DFT results

Task: estimate the HSE06 + SOC result for holes in the valence band of indium tantalate in C2/m, monoclinic.
Answer: S at carrier concentration 1e+18 cm⁻³ and T = 900 K 829 μV/K, S at carrier concentration 1e+19 cm⁻³ and T = 900 K 631 μV/K, S at carrier concentration 1e+20 cm⁻³ and T = 900 K 433 μV/K and S at carrier concentration 1e+21 cm⁻³ and T = 900 K 240 μV/K

Task: estimate the HSE06 + SOC result for n-type carriers in lithium tetrabromogallate in P21/c, monoclinic.
Answer: S at carrier concentration 1e+18 cm⁻³ and T = 900 K -576 μV/K, S at carrier concentration 1e+19 cm⁻³ and T = 900 K -379 μV/K, S at carrier concentration 1e+20 cm⁻³ and T = 900 K -197 μV/K and S at carrier concentration 1e+21 cm⁻³ and T = 900 K -83 μV/K

Task: estimate the r2SCAN + SOC result for holes in the valence band of Bi4Te3S3 in R3m, rhombohedral (remark: The undoped crystal's own electrons and holes change the coefficient by 10 μV/K or more up to 10¹⁹ per cm³ at 300 K, up to 10²⁰ at 600 K and up to 10²⁰ at 900 K, and the second set's often at heavier doping and lower temperature too. Those values, of which some even have their sign reversed, hang on the gap, and on giving electrons and holes the same relaxation time. r2SCAN usually makes a gap too narrow. HSE06 gives these bands a gap of 0.03 eV).
Answer: S at carrier concentration 1e+21 cm⁻³ and T = 900 K 119 μV/K

Task: estimate the HSE06 + SOC result for n-type carriers in Mg2TeSe in I-42d, tetragonal.
Answer: S at carrier concentration 1e+18 cm⁻³ and T = 900 K -444 μV/K, S at carrier concentration 1e+19 cm⁻³ and T = 900 K -255 μV/K and S at carrier concentration 1e+20 cm⁻³ and T = 900 K -131 μV/K

Q: What does HSE06 + SOC give for holes in the valence band of tricalcium disilicate in Ima2, orthorhombic (remark: The holes are so heavy that they may hop rather than move in bands, which the calculation assumes)?
A: The S at carrier concentration 1e+18 cm⁻³ and T = 900 K is 846 μV/K, the S at carrier concentration 1e+19 cm⁻³ and T = 900 K is 647 μV/K, the S at carrier concentration 1e+20 cm⁻³ and T = 900 K is 449 μV/K and the S at carrier concentration 1e+21 cm⁻³ and T = 900 K is 252 μV/K.

Task: estimate the HSE06 + SOC result for electrons in HgPdP2O7 in C2/c.
Answer: S at carrier concentration 1e+18 cm⁻³ and T = 900 K -738 μV/K, S at carrier concentration 1e+19 cm⁻³ and T = 900 K -540 μV/K, S at carrier concentration 1e+20 cm⁻³ and T = 900 K -342 μV/K and S at carrier concentration 1e+21 cm⁻³ and T = 900 K -148 μV/K

Task: estimate the HSE06 + SOC result for holes in the valence band of ZnAl10O16 in R3m, rhombohedral (remark: The holes are so heavy that they may hop rather than move in bands, which the calculation assumes).
Answer: S at carrier concentration 1e+18 cm⁻³ and T = 900 K 845 μV/K, S at carrier concentration 1e+19 cm⁻³ and T = 900 K 647 μV/K, S at carrier concentration 1e+20 cm⁻³ and T = 900 K 449 μV/K and S at carrier concentration 1e+21 cm⁻³ and T = 900 K 252 μV/K

Task: estimate the HSE06 + SOC result for holes in the valence band of BaIn2 in Imma, orthorhombic.
Answer: S at carrier concentration 1e+18 cm⁻³ and T = 900 K 4 μV/K, S at carrier concentration 1e+19 cm⁻³ and T = 900 K 4 μV/K, S at carrier concentration 1e+20 cm⁻³ and T = 900 K 5 μV/K and S at carrier concentration 1e+21 cm⁻³ and T = 900 K 19 μV/K

Q: What does HSE06 + SOC give for holes in the valence band of Ba2Ca2BiSbS in I4mm, tetragonal?
A: The S at carrier concentration 1e+18 cm⁻³ and T = 900 K is 140 μV/K, the S at carrier concentration 1e+19 cm⁻³ and T = 900 K is 335 μV/K, the S at carrier concentration 1e+20 cm⁻³ and T = 900 K is 171 μV/K and the S at carrier concentration 1e+21 cm⁻³ and T = 900 K is 50 μV/K.

Q: What does r2SCAN + SOC give for electrons in TlAs2O6 in P-31m?
A: The S at carrier concentration 1e+18 cm⁻³ and T = 900 K is -480 μV/K, the S at carrier concentration 1e+19 cm⁻³ and T = 900 K is -286 μV/K and the S at carrier concentration 1e+20 cm⁻³ and T = 900 K is -118 μV/K.

Task: estimate the r2SCAN + SOC result for n-type carriers in thallium fluoride in Pbcm, orthorhombic.
Answer: S at carrier concentration 1e+18 cm⁻³ and T = 900 K -644 μV/K, S at carrier concentration 1e+19 cm⁻³ and T = 900 K -446 μV/K, S at carrier concentration 1e+20 cm⁻³ and T = 900 K -252 μV/K and S at carrier concentration 1e+21 cm⁻³ and T = 900 K -92 μV/K

Q: What does HSE06 + SOC give for n-type carriers in thorium germanate in I41/amd, tetragonal?
A: The S at carrier concentration 1e+18 cm⁻³ and T = 900 K is -549 μV/K, the S at carrier concentration 1e+19 cm⁻³ and T = 900 K is -353 μV/K and the S at carrier concentration 1e+20 cm⁻³ and T = 900 K is -169 μV/K.

Q: What does HSE06 + SOC give for holes in the valence band of Mg2ZnP2 in P3m1, trigonal?
A: The S at carrier concentration 1e+18 cm⁻³ and T = 900 K is 658 μV/K, the S at carrier concentration 1e+19 cm⁻³ and T = 900 K is 461 μV/K, the S at carrier concentration 1e+20 cm⁻³ and T = 900 K is 275 μV/K and the S at carrier concentration 1e+21 cm⁻³ and T = 900 K is 130 μV/K.

Task: estimate the HSE06 + SOC result for electrons in In2AsP in P-4m2.
Answer: S at carrier concentration 1e+18 cm⁻³ and T = 900 K -285 μV/K and S at carrier concentration 1e+19 cm⁻³ and T = 900 K -125 μV/K

Q: What does HSE06 + SOC give for holes in rucklidgeite (PbBi2Te4) in R-3m?
A: The S at carrier concentration 1e+18 cm⁻³ and T = 900 K is 42 μV/K, the S at carrier concentration 1e+19 cm⁻³ and T = 900 K is 81 μV/K and the S at carrier concentration 1e+20 cm⁻³ and T = 900 K is 204 μV/K.

Q: What does r2SCAN + SOC give for electrons in Ce(SO4)2·4H2O in Fddd (remark: The undoped crystal's own electrons and holes change the coefficient by 10 μV/K or more up to 10¹⁸ per cm³ at 600 K and up to 10²⁰ at 900 K, and the second set's often at heavier doping and lower temperature too. Those values, of which some even have their sign reversed, hang on the gap, and on giving electrons and holes the same relaxation time. r2SCAN usually makes a gap too narrow. HSE06 gives these bands a gap of 2.56 eV; The electrons are so heavy that they may hop rather than move in bands, which the calculation assumes)?
A: The S at carrier concentration 1e+18 cm⁻³ and T = 900 K is 761 μV/K, the S at carrier concentration 1e+20 cm⁻³ and T = 900 K is -490 μV/K and the S at carrier concentration 1e+21 cm⁻³ and T = 900 K is -305 μV/K.

Q: What does r2SCAN + SOC give for n-type carriers in BaSrAs6 in Cm, monoclinic (remark: The undoped crystal's own electrons and holes change the coefficient by 10 μV/K or more up to 10²⁰ per cm³ at 300 K, up to 10²⁰ at 600 K and up to 10²⁰ at 900 K, and the second set's often at heavier doping and lower temperature too. Those values, of which some even have their sign reversed, hang on the overlap, and on giving electrons and holes the same relaxation time. r2SCAN can close a real gap. HSE06 gives these bands a gap of 0.03 eV)?
A: The S at carrier concentration 1e+18 cm⁻³ and T = 900 K is -11 μV/K, the S at carrier concentration 1e+19 cm⁻³ and T = 900 K is -14 μV/K, the S at carrier concentration 1e+20 cm⁻³ and T = 900 K is -38 μV/K and the S at carrier concentration 1e+21 cm⁻³ and T = 900 K is -93 μV/K.

Q: What does HSE06 + SOC give for holes in the valence band of AgInSeS in Cc, monoclinic?
A: The S at carrier concentration 1e+18 cm⁻³ and T = 900 K is 697 μV/K, the S at carrier concentration 1e+19 cm⁻³ and T = 900 K is 501 μV/K, the S at carrier concentration 1e+20 cm⁻³ and T = 900 K is 311 μV/K and the S at carrier concentration 1e+21 cm⁻³ and T = 900 K is 151 μV/K.

Task: estimate the HSE06 + SOC result for n-type carriers in antimony trisulfide in R-3m, rhombohedral.
Answer: S at carrier concentration 1e+18 cm⁻³ and T = 900 K -305 μV/K, S at carrier concentration 1e+19 cm⁻³ and T = 900 K -313 μV/K and S at carrier concentration 1e+20 cm⁻³ and T = 900 K -139 μV/K

Task: estimate the r2SCAN + SOC result for holes in ZrOS in P213.
Answer: S at carrier concentration 1e+18 cm⁻³ and T = 900 K 736 μV/K, S at carrier concentration 1e+19 cm⁻³ and T = 900 K 538 μV/K, S at carrier concentration 1e+20 cm⁻³ and T = 900 K 342 μV/K and S at carrier concentration 1e+21 cm⁻³ and T = 900 K 164 μV/K

Q: What does HSE06 hybrid DFT give for electrons in TlErSe2 in R-3m?
A: The S at carrier concentration 1e+18 cm⁻³ and T = 900 K is -738 μV/K, the S at carrier concentration 1e+19 cm⁻³ and T = 900 K is -540 μV/K, the S at carrier concentration 1e+20 cm⁻³ and T = 900 K is -344 μV/K and the S at carrier concentration 1e+21 cm⁻³ and T = 900 K is -164 μV/K.

Q: What does HSE06 + SOC give for n-type carriers in ZnSnO2 in C2/m, monoclinic?
A: The S at carrier concentration 1e+18 cm⁻³ and T = 900 K is -615 μV/K, the S at carrier concentration 1e+19 cm⁻³ and T = 900 K is -417 μV/K, the S at carrier concentration 1e+20 cm⁻³ and T = 900 K is -226 μV/K and the S at carrier concentration 1e+21 cm⁻³ and T = 900 K is -84 μV/K.

Q: What does r2SCAN + SOC give for electrons in Hf2Ni2GaSb in I-42d (remark: The undoped crystal's own electrons and holes change the coefficient by 10 μV/K or more up to 10¹⁸ per cm³ at 600 K and up to 10¹⁹ at 900 K, and the second set's often at heavier doping and lower temperature too. Those values hang on the gap, and on giving electrons and holes the same relaxation time. HSE06 gives these bands a gap of 0.50 eV)?
A: The S at carrier concentration 1e+18 cm⁻³ and T = 900 K is -158 μV/K, the S at carrier concentration 1e+19 cm⁻³ and T = 900 K is -271 μV/K, the S at carrier concentration 1e+20 cm⁻³ and T = 900 K is -298 μV/K and the S at carrier concentration 1e+21 cm⁻³ and T = 900 K is -130 μV/K.

Q: What does r2SCAN + SOC give for n-type carriers in MgCd4Se5 in I-4, tetragonal?
A: The S at carrier concentration 1e+18 cm⁻³ and T = 900 K is -386 μV/K, the S at carrier concentration 1e+19 cm⁻³ and T = 900 K is -200 μV/K and the S at carrier concentration 1e+20 cm⁻³ and T = 900 K is -70 μV/K.